Mn2UNpO8 (Cmmm) by r²SCAN+U → cell volume V (24 atoms) 311.0 Å³
MgSiSe3 (R-3) by BLYP → volume of the conventional unit cell (hexagonal axes) 690.5 Å³, number of atoms in the cell 30